Computed values

Task: estimate the r2SCAN result for Co4Rh4Si (space group I4/mmm).
Answer: formation energy -0.13 eV atom⁻¹

Q: What does PBEsol give for antiperovskite Sc3AlC?
A: The formation energy is -0.63 eV atom⁻¹.

Task: estimate the r2SCAN+rVV10 result for KTl2TmCl6 (space group R-3).
Answer: formation energy -2.04 eV atom⁻¹

Q: What does PET-OMat-S (machine-learned potential) give for Co3Ni7 (space group Amm2)?
A: The formation energy is 0.00 eV atom⁻¹.